When a P atom occupying a Se lattice site (P(Se)) (next to 1 Mg and 3 Zn) in trigonal MgZnSe2 (P3m1) (on 1 of 18 sublattice sites) is calculated with PBEsol (remark: doubtful), the total magnetization of the cell is 0.183 μ_B and the highest spin moment of any atom is 0.028 μ_B.

When monoclinic C5H6BiCl4N (Cc) is calculated with r2SCAN shifted to the HSE06 gap+SOC, the index of refraction at 589 nm almost perpendicular to the ab-plane is 1.87, the b-axis refractive index at 589 nm is 2.01 and the index of refraction at 589 nm along a principal axis tilted 7° from a is 2.01.

We ran HSE06 on InAl3Ga3P4Sb3 (Cm) (-1.5% biaxial strain in the (001) plane) and found that its computed minimum direct band gap is 0.920 eV, its strain energy E_s is 4.535 meV atom⁻¹ and its direction-averaged in-plane stress σ_ip (positive for tension) is -2.006 GPa.

When rhombohedral Sr2SeI2 (R-3m) is calculated with r2SCAN+rVV10, the G is 11 GPa and the Young's modulus of elasticity is 27 GPa.

When Cu3Co3Te2O12 (I213) is calculated with r2SCAN+U (remark: the magnetic order is undecided), the maximum local magnetic moment is 2.59 μ_B, the saturation magnetisation μ_0M_s is 0.32 T and the min(E_non-FM) − E_FM is -12 meV per magnetic atom.

When rhombohedral SnBiTe3 (R-3) is calculated with LDA, the computed VBM–CBM gap is 0.00 eV.

We ran HSE06 on ZrTa3Pt2Ge4 (P1) (P1 order with 44% unlike pairs) and found that its computed VBM–CBM gap is 0.00 eV.

We ran HLE16 on monoclinic AuZrPO5 (C2/c) and found that its electron effective mass is 1.57 m0.

When a 3C-Ag (111) contact on cubic Mg2Si (111) is calculated with r2SCAN+rVV10 with HSE06 band edges (remark: this method failed a lab check: a barrier's change between two metals on one substrate), the n-type Schottky barrier is 0.121 eV and the p-type Schottky barrier is 0.417 eV.

When monoclinic Fe3Pt4Ni2 (C2/m) is calculated with SevenNet-0 (machine-learned potential), the formation energy is -0.15 eV per atom.

We ran r2SCAN+SOC on holes in In2GeSe4 (C2/m) (remark: The undoped crystal's own electrons and holes change the coefficient by 10 μV/K or more up to 10¹⁹ per cm³ at 600 K and up to 10²⁰ at 900 K, and the second set's often at heavier doping and lower temperature too. Those values, of which some even have their sign reversed, hang on the gap, and on giving electrons and holes the same relaxation time. r2SCAN usually makes a gap too narrow. HSE06 gives these bands a gap of 0.56 eV) and found that its peak relaxation-time-normalized power factor at 300 K is 13 ×10¹⁰ W/(m K² s), its peak relaxation-time-normalized power factor at 600 K is 38 ×10¹⁰ W/(m K² s) and its peak relaxation-time-normalized power factor at 900 K is 62 ×10¹⁰ W/(m K² s).

We ran r²SCAN on orthorhombic Ba4Cu3Al (Pmm2) and found that its formation energy is -0.02 eV per atom.

We ran PBEsol on cubic Cu3AgBr4 (P-43m) and found that its longitudinal wave speed c_L in a polycrystal is 3.294 km s⁻¹, its transverse sound velocity v_t of the polycrystalline aggregate is 1.192 km s⁻¹ and its Debye temperature from elastic wave velocities is 140.8 K.

We ran r²SCAN on PtBeSi (Pnma) and found that its mass density is 9.86 g/cm3, its signed distance to the hull of all other phases (positive above) is 151 meV atom⁻¹, its cohesive energy of the solid is 5.14 eV per atom and its density of states at the Fermi level is 0.22 per eV per atom.

We ran r2SCAN+SOC on holes in Cd2SnGeAs4 (I-4) (remark: The undoped crystal's own electrons and holes change the coefficient by 10 μV/K or more up to 10¹⁸ per cm³ at 300 K, up to 10¹⁹ at 600 K and up to 10²⁰ at 900 K, and the second set's often at heavier doping and lower temperature too. Those values, of which some even have their sign reversed, hang on the gap, and on giving electrons and holes the same relaxation time. r2SCAN usually makes a gap too narrow. HSE06 gives these bands a gap of 0.39 eV) and found that its Seebeck coefficient S at T = 300 K and doping concentration 1e+18 cm⁻³ is 128 μV K⁻¹, its Seebeck coefficient S at T = 300 K and doping concentration 1e+19 cm⁻³ is 201 μV K⁻¹, its Seebeck coefficient S at T = 300 K and doping concentration 1e+20 cm⁻³ is 101 μV K⁻¹ and its Seebeck coefficient S at T = 300 K and doping concentration 1e+21 cm⁻³ is 40 μV K⁻¹.

We ran r²SCAN on orthorhombic Rh4GaSb (Cmcm) and found that its interband ε_2 at 0.5 eV is 58, its interband ε_2 at 0.75 eV is 50, its interband ε_2 at 1 eV is 38, its interband ε_2 at 1.25 eV is 41, its interband ε_2 at 1.5 eV is 41 and its interband ε_2 at 2 eV is 33.